Computed values

Ca7NiIr2O12 in R32, no. 155 by r²SCAN+U → rms atomic displacement of calcium per Cartesian direction at 298 K 0.082 angstrom, rms atomic displacement of nickel per Cartesian direction at 298 K 0.094 angstrom, rms atomic displacement of iridium per Cartesian direction at 298 K 0.058 angstrom, rms atomic displacement of oxygen per Cartesian direction at 298 K 0.092 angstrom
KUTiTe5 in Pmma, no. 51 by r²SCAN+rVV10 → magnitude of the Ti quadrupole coupling constant 17.1 MHz, highest nuclear quadrupole resonance frequency of titanium 3.66 MHz